DFT results

Q: What does r2SCAN+U give for La3Mn4CmO12 (Pm)?
A: The unit cell volume (20 atoms) is 243.0 Å³.

Task: estimate the r²SCAN result for YSc2In3Te6 (C2/m).
Answer: unit cell volume 767.4 Å³, number of atoms in the cell 24 and volume per atom 31.97 Å³

Task: estimate the PET-MAD-S 1.6 (machine-learned potential) result for Ca3In2As4 (Pnnm).
Answer: unit cell volume 465.8 Å³ and number of formula units Z 2

Q: What does HSE give for Cu3PSeS3 (Pmn2_1)?
A: The unit cell volume (16 atoms) is 293.3 Å³.

Task: estimate the optPBE-vdW result for Ba3Mg2CdO6 (C2).
Answer: unit cell volume (Z = 2) 437.2 Å³

Task: estimate the GGA-PBEsol result for Sr2BiTaO6 (R-3).
Answer: unit cell volume (hexagonal axes, Z = 3) 441.3 Å³

Q: What does PET-OMAD-S (machine-learned potential) give for TaV3Nb2Ru2 (Fmmm)?
A: The unit cell volume is 470.0 Å³, the number of atoms in the cell is 32 and the volume per atom is 14.69 Å³.

Q: What does GGA-PBEsol give for Sr5Mg (R32)?
A: The unit cell volume (hexagonal axes) is 834.5 Å³ and the number of formula units Z is 3.

Task: estimate the PBE0 result for InSb2Se4Br (C2/m).
Answer: unit cell volume 929.3 Å³, number of formula units Z 4 and volume per atom 29.04 Å³

Q: What does r2SCAN+rVV10 give for Ag32Sn7ReSe32 (Cm)?
A: The unit cell volume is 3469 Å³ and the number of formula units Z is 2.

Task: estimate the GGA-PBEsol result for Li2PbO3 (C2/c).
Answer: unit cell volume (24 atoms) 303.2 Å³

Task: estimate the GGA-PBEsol result for Pt2NiCu2Al5 (Cm).
Answer: unit cell volume 284.6 Å³ and number of atoms in the cell 20

Task: estimate the r²SCAN result for Sc3SeS3 (I4_132).
Answer: unit cell volume (56 atoms) 1184 Å³

Task: estimate the LDA result for wurtzite AlN (P63mc).
Answer: unit cell volume 41.02 Å³ and number of formula units Z 2

Task: estimate the PBE+D3(BJ) result for zincblende CdTe (F-43m).
Answer: unit cell volume 280.0 Å³ and number of formula units Z 4

Task: estimate the r2SCAN+rVV10 result for Rb2LiTiSb2 (Ibam).
Answer: unit cell volume (24 atoms) 774.7 Å³ and volume per atom 32.28 Å³